Simulation summary

Within DFT (PBEsol), monoclinic ordered BeHgSe$_{1.5}$S$_{0.5}$ (space group Pm) is found to have an effective mass of electrons of 0.12 m_0.

Within DFT (r2SCAN), orthorhombic La$_6$MgIn$_5$ (space group Cmmm) is found to have a shear modulus μ of 23.7 GPa, a modulus of elasticity in tension of 61.2 GPa, a Poisson's ratio of 0.29, a density of 6.37 g/cm³, an inverse volume compressibility of 48.5 GPa and an elastic anisotropy index Aᵁ of 2.4.

tetragonal LaMg$_2$Ag$_4$ (space group I4/mmm) was studied in DFT (r2SCAN), where its EFG V$_{zz}$ (La) equals -1.74 ×10²¹ V/m², its asymmetry parameter η of the La EFG tensor equals 0.00, its magnitude of C$_Q$(La) equals 8.66 MHz, its highest nuclear quadrupole resonance frequency of lanthanum equals 1.86 MHz, its EFG V$_{zz}$ (Mg) equals 0.10 ×10²¹ V/m² and its asymmetry parameter η of the Mg EFG tensor equals 0.00.

Within DFT (r2SCAN), a (101) slab of orthorhombic BaLaCuS$_3$ (space group Pnma) (S-terminated, with S beneath) is found to have an outward relaxation of surface S atoms relative to the slab center of -0.22 Å.

monoclinic Gd(OH)$_2$Cl (space group P2$_1$/m) was studied in DFT (r2SCAN), where its shear modulus μ equals 26.6 GPa, its modulus of elasticity in tension equals 68.7 GPa, its Poisson's ratio equals 0.29, its density equals 5.19 g/cm³, its inverse volume compressibility equals 46.2 GPa and its elastic anisotropy index Aᵁ equals 5.0.

monoclinic LaYbAl$_3$O$_7$ (space group P2$_1$) was studied in DFT (r2SCAN), where its Yb 4f orbital occupancy per atom equals 13.9, its Al 3p orbital occupancy per atom equals 0.7, its occupied Al 3p band center relative to the Fermi level equals -7.92 eV, its O 2p orbital occupancy per atom equals 5.1 and its occupied O 2p band center relative to the Fermi level equals -6.90 eV.

cubic Sr$_6$SnO$_8$ (space group Fm$\bar{3}$m) was studied in hybrid DFT (HSE06), where its high-frequency dielectric constant ε$_∞$ equals 3.19, its n equals 1.79, its birefringence equals 0.000, its sub-gap reflectivity R equals 0.080 and its electronic polarizability α$_e$ equals 26.2 Å³ per formula unit.

Within DFT (r2SCAN), β-Al$_2$TiO$_5$ (space group Cmcm) is found to have a linear thermal expansion coefficient α$_a$ at 300 K of -5.7 ppm/K, a b-axis CTE at 300 K of 8.2 ppm/K and a lattice thermal expansion coefficient (1/c)(dc/dT) at 300 K of 18.3 ppm/K. In experiments on Al2TiO5 (Cmcm), the linear thermal expansion coefficient is 1 10⁻⁶/K (303 to 873 K, technical ceramic, not fully dense) and the linear thermal expansion coefficient is 11.5 10⁻⁶/K (single crystal, along c).

Within PBEsol+D3(BJ), AlBP2 (space group R3m) (at 3 GPa) is found to have a V/N of 15.1 Å^3/atom.

Cu3N (space group Pm-3m) was studied in PBE0, where its calculated direct band gap equals 2.34 eV. Experiment gives Cu3N (Pm-3m) a smallest direct gap of 2.21 eV (film, deposited in pure N2 at 3.5 Pa, Tauc plot).

Within DFT (r2SCAN), orthorhombic YCoSi (space group Pnma) is found to have a DOS at E$_F$ of 0.70 per eV per atom.

Within r2SCAN shifted to the HSE06 gap, Na2HgGaF8 (space group Cmmm) is found to have a static index of refraction (electronic only) of 1.71, a high-frequency dielectric constant ε$_∞$ of 2.92, a refractive index n (λ = 589 nm) of 1.16, a birefringence Δn at long wavelengths of 0.323, a Δn at 589 nm of 1.737 and an optical absorption edge at 1 μm⁻¹ (direct transitions only) of 1.90 eV.